Calculations on intermetallic V2Pt9Al (space group P4/mmm) with r²SCAN yield an unsigned on-site spin magnetic moment (V, w/ SOC) of 1.46 Bohr magnetons.
With r²SCAN, we obtain for intermetallic Co3RhIr2 (space group P21/m) an unsigned on-site spin magnetic moment (Co, w/ SOC) of 2.15 Bohr magnetons, an unsigned on-site spin magnetic moment (Rh, w/ SOC) of 0.65 Bohr magnetons, an unsigned on-site spin magnetic moment (Ir, w/ SOC) of 0.55 Bohr magnetons and a total spin magnetic moment with spin-orbit coupling of 7.83 μB per formula unit.
With r2SCAN+U, we obtain for the cesium plutonium chloride Cs3Pu2Cl8 (space group P-1) an unsigned on-site spin magnetic moment (Pu, w/ SOC) of 4.94 Bohr magnetons and a total spin magnetic moment with spin-orbit coupling of 10.73 μB per formula unit.
Calculations on the plutonium boride PuB12 (space group Fm-3m) with r²SCAN yield an unsigned on-site spin magnetic moment (Pu, w/ SOC) of 4.07 Bohr magnetons.
With r2SCAN+U+rVV10, we obtain for the magnesium vanadium iodide Mg2VI6 (space group P-31m) an unsigned on-site spin magnetic moment (V, w/ SOC) of 2.69 Bohr magnetons.
Calculations on Np(HPO3)2 (space group C2/m) with r2SCAN+rVV10 yield an unsigned on-site spin magnetic moment (Np, w/ SOC) of 2.46 Bohr magnetons.
Calculations on U2N2Se (space group P-3m1) with r²SCAN yield an unsigned on-site spin magnetic moment (U, w/ SOC) of 1.40 Bohr magnetons.
Calculations on Fr2NaAmI6 (space group Fm-3m) with r2SCAN+rVV10 yield an unsigned on-site spin magnetic moment (Am, w/ SOC) of 5.80 Bohr magnetons and a total spin magnetic moment with spin-orbit coupling of 5.86 μB per formula unit.
Calculations on intermetallic YZrAu (space group P21/m) with r²SCAN yield an unsigned on-site spin magnetic moment (Zr, w/ SOC) of 0.25 Bohr magnetons and a total spin magnetic moment with spin-orbit coupling of 0.36 μB per formula unit.
Calculations on the barium iridium nitride Ba2IrN2 (space group I4/mmm) with r²SCAN yield an unsigned on-site spin magnetic moment (Ir, w/ SOC) of 0.17 Bohr magnetons and a total spin magnetic moment with spin-orbit coupling of 0.61 μB per formula unit.
With r²SCAN, we obtain for LaCoSb2 (space group P4/nmm) an unsigned on-site spin magnetic moment (Co, w/ SOC) of 1.46 Bohr magnetons.
With r²SCAN, we obtain for the potassium lead neptunium oxide K2PbNpO6 (space group Fm-3m) an unsigned on-site spin magnetic moment (Np, w/ SOC) of 0.95 Bohr magnetons.